Calculated properties

compound & space group & system & method & result \\
\hline
YAg2In & Fm-3m & (110) surface, ending in YAg2In over YAg2In & DFT-r2SCAN & work function φ 3.82 eV \\
LiBaVCl6 & #149 & - & r²SCAN+U+rVV10 & nearest-neighbour bond length d(V–Cl) 2.40 Å; nearest-neighbour bond length d(Li–Cl) 2.54 Å; nearest-neighbour bond length d(Ba–Cl) 3.05 Å \\